formula & space group & functional & superconducting temperature by anisotropic Eliashberg theory in r2SCAN [K] \\
\hline
zirconium tantalum carbide ZrTaC$_{2}$ & R$\bar{3}$m & anisotropic Eliashberg theory in r2SCAN & 4.4 \\